Calculated properties

1. orthorhombic Ca2BiNbO6 (calcium bismuth niobium oxide) [Cmc21]: DFT (r2SCAN) volume per atom 15.4 A^3/atom
2. rhombohedral Rb2ScInBr6 (rubidium scandium indium bromide) [R-3]: r2SCAN+rVV10 volume per atom 35.2 A^3/atom
3. rhombohedral intermetallic Sr3ScSn6 [R-3c]: DFT (r2SCAN) volume per atom 30.2 A^3/atom
4. monoclinic CsVBr6 (cesium vanadium bromide) [C2/m]: DFT (r2SCAN) volume per atom 36.1 A^3/atom
5. MoP2O8 [P21212]: r2SCAN+rVV10 volume per atom 12.4 A^3/atom
6. orthorhombic As2SiZn [Ama2]: DFT (PBEsol) volume per atom 21.5 A^3/atom
7. tetragonal Ca2Ge3Ni4P [P4mm]: DFT (r2SCAN) volume per atom 15.8 A^3/atom
8. tetragonal Cu2ZnHfS4 (copper zinc hafnium sulfide) [I-42m], under biaxial strain of +0.8% in the (001) plane: PBEsol+U volume per atom 19.1 A^3/atom